First-principles data

## La2CCl (#166)
SevenNet-l3i5 (machine-learned potential) results
cell volume (hexagonal axes): 284.2 Å³
number of atoms in the cell: 12

## HgInPSe (#160)
r²SCAN results
cell volume (hexagonal axes): 328.6 Å³
number of atoms in the cell: 12
volume per atom: 27.38 Å³

## MgHfNi2H6 (#38)
r²SCAN results
cell volume: 154.2 Å³
number of atoms in the cell: 20

## InGaN2 (#115)
PET-OMAD-S (machine-learned potential) results
cell volume: 53.38 Å³
number of formula units Z: 1
volume per atom: 13.34 Å³

## Er2ReB6 (Pbam)
r²SCAN results
cell volume: 380.9 Å³
number of atoms in the cell: 36

## AlV6N7 (#166)
r²SCAN results
cell volume (hexagonal axes): 355.3 Å³
number of formula units Z: 3
volume per atom: 8.460 Å³

## bcc K
GGA-PBEsol results
remark: doubtful
cell volume (2 atoms): 141.5 Å³
volume per atom: 70.76 Å³

## PdTe6Br2 (P-1)
LDA results
cell volume (9 atoms): 253.9 Å³

## TiW3Si8 (#47)
HSE12s results
cell volume (12 atoms): 160.8 Å³

## SrCu4O3 (#12)
r²SCAN results
cell volume: 459.8 Å³
number of atoms in the cell: 32

## SiGe (#166)
GFN1-xTB (tight binding) results
cell volume (hexagonal axes): 551.9 Å³
number of formula units Z: 12
volume per atom: 23.00 Å³

## UOs2 (#227)
r²SCAN results
cell volume: 425.8 Å³
number of atoms in the cell: 24
volume per atom: 17.74 Å³

## TaIrB (#51)
GGA-PBE results
cell volume (18 atoms): 226.6 Å³

## CsKNb2O6 (#38)
MS0 results
cell volume: 298.8 Å³
number of formula units Z: 2
volume per atom: 14.94 Å³

## MgGa2SnN4 (#25)
PET-MAD-S 1.6 (machine-learned potential) results
cell volume: 96.58 Å³
number of atoms in the cell: 8

## GeHf6C6Sn (#160)
SevenNet-0 (machine-learned potential) results
cell volume (hexagonal axes): 725.0 Å³
number of formula units Z: 3